## Ta2NbRu6Pt3 in C2/m, at 8 GPa
DFT (r2SCAN) results
longest Nb–X distance (X = first-shell neighbor): 2.752 Å
relative volume change: -2.494 %

## NbRu4Al3 in Cmmm, (100) in-plane biaxial strain of +1.6%
DFT (r2SCAN) results
longest Nb–X distance (X = first-shell neighbor): 3.109 Å
relative change in the (100) interplanar spacing: -1.038 %